Simulation summary

r2SCAN predicts that Fe as an interstitial at the interface of SiO2 on Si(110), graded model (0.8×10¹⁴ per cm²) (remark: an idealized interface; this method failed its lab check) has a segregation energy (from the interior of Si) of 0.03 eV and a potential step from the dopant (rise of SiO2's bands against Si's) of 0.00 eV.